First-principles data

monoclinic PbNi₄Ca₄ [C2/m]
functional: r2SCAN+rVV10
cell volume V: 382.6 Å³
number of atoms in the cell: 18
volume per atom: 21.26 Å³

triclinic Ga₃AlTe₂Se₂ [P1]
functional: r2SCAN+D3(BJ)
cell volume V: 220.4 Å³
number of formula units Z: 1
volume per atom: 27.55 Å³

monoclinic Ga₂AuPd [P2₁/m]
functional: r2SCAN
cell volume V: 127.8 Å³
number of atoms in the cell: 8
volume per atom: 15.98 Å³

monoclinic ZnCdMg₂S₂O₂ [Pm]
functional: SevenNet-0 (machine-learned potential)
cell volume V: 142.4 Å³
number of formula units Z: 1

bcc titanium
functional: LAK
cell volume V (2 atoms): 37.64 Å³
volume per atom: 18.82 Å³

monoclinic AgAsS₂ [C2/c]
functional: r2SCAN
cell volume V (Z = 4): 330.1 Å³
volume per atom: 20.63 Å³

hexagonal B₁₅PN₁₆ [P6₃mc]
functional: HSE06+D3
cell volume V: 640.0 Å³
number of atoms in the cell: 64

cubic V₄TaHf [F4̄3m]
functional: r2SCAN
cell volume V: 373.2 Å³
number of atoms in the cell: 24